Simulation summary

1. CdZn3O4 (P-43m): r²SCAN unit cell volume 102.7 Å³, number of atoms in the cell 8
2. In4Te4SeS (#156): r2SCAN+rVV10 unit cell volume 317.8 Å³, number of formula units Z 1
3. La2ThSe5 (Pnma): r²SCAN unit-cell volume (Z = 4) 882.6 Å³
4. La4VOSe6 (#186): r²SCAN unit-cell volume 587.0 Å³, number of formula units Z 2
5. TaW2NbC3 (#8): PET-OMat-S (machine-learned potential) volume of the unit cell (Z = 2) 167.3 Å³
6. C15H16Br2Cl2O4V (#13): r2SCAN+rVV10 unit-cell volume 856.8 Å³, number of formula units Z 2, volume per atom 10.71 Å³
7. Ge2Si3 (Cm): vdW-DF2 unit cell volume 459.5 Å³, number of formula units Z 4
8. SiO2 (#198): SCAN unit cell volume (Z = 8) 356.1 Å³
9. CuCrO2 (R-3m): r2SCAN+D4 conventional cell volume (hexagonal axes) 128.5 Å³, number of atoms in the cell 12
10. Mn3Te4 (R-3m): r2SCAN+rVV10 conventional cell volume (hexagonal axes, Z = 3) 542.4 Å³, volume per atom 25.83 Å³
11. PrB6 (#221): vdW-DF-cx unit-cell volume 70.77 Å³, number of formula units Z 1, volume per atom 10.11 Å³
12. Ti2GeSi3 (C222): MACE-MPA-0 (machine-learned potential) volume of the conventional unit cell (24 atoms) 349.0 Å³, volume per atom 14.54 Å³
13. Ga4AlSb5 (I-4m2): LDA unit-cell volume 558.3 Å³, number of atoms in the cell 20
14. BaAl4O7 (#62): r²SCAN cell volume V 648.0 Å³, number of formula units Z 4, volume per atom 13.50 Å³
15. PbAl2O4 (Ama2): SevenNet-0+D3(BJ) (machine-learned potential) cell volume 400.6 Å³, number of atoms in the cell 28
16. Bi2O3 (#62): r²SCAN cell volume V (Z = 4) 306.4 Å³
17. ZrNbCSn (#164): PBEsol unit cell volume 132.1 Å³, number of atoms in the cell 8, volume per atom 16.51 Å³
18. reidite (ZrSiO4): PBEsol unit cell volume (24 atoms) 235.0 Å³
19. BaAu2SiTe4 (#23): MACE-MPA-0 (machine-learned potential) volume of the conventional unit cell (Z = 2) 551.4 Å³
20. Hf3Nb2B6 (Cmmm): r²SCAN unit-cell volume (Z = 2) 253.2 Å³
21. columbite MgNb2O6: r2SCAN+rVV10 conventional cell volume 404.6 Å³, number of atoms in the cell 36
22. Ca2MnAs2 (P42/mcm): r²SCAN unit cell volume (Z = 2) 238.8 Å³
23. rock-salt ZrN (#225): PBE cell volume V 98.12 Å³, number of formula units Z 4
24. Ba4Se2BrCl3 (#8): PBEsol cell volume (20 atoms) 671.6 Å³, volume per atom 33.58 Å³
25. BiSbP2S2 (#1): PET-MAD-S 1.6+D3(BJ) (machine-learned potential) cell volume V (6 atoms) 161.9 Å³, volume per atom 26.98 Å³
26. TaNb3N4 (#44): SevenNet-0 (machine-learned potential) cell volume 175.3 Å³, number of atoms in the cell 16
27. C54-TiSi2: PET-MAD-S 1.6 (machine-learned potential) unit cell volume (Z = 8) 332.5 Å³
28. BePb3S4 (I-42m): r2SCAN+rVV10 unit-cell volume 453.7 Å³, number of atoms in the cell 16
29. As4S3O (#1): rVV10 conventional cell volume 181.9 Å³, number of atoms in the cell 8
30. Ta3Se2 (#39): r2SCAN+rVV10 volume of the unit cell (Z = 8) 791.2 Å³
31. Zr2ZnAl3 (R-3m): HSE06 unit cell volume (hexagonal axes, Z = 3) 312.0 Å³, volume per atom 17.34 Å³
32. W5Te8 (#12): PBEsol unit cell volume 602.8 Å³, number of atoms in the cell 26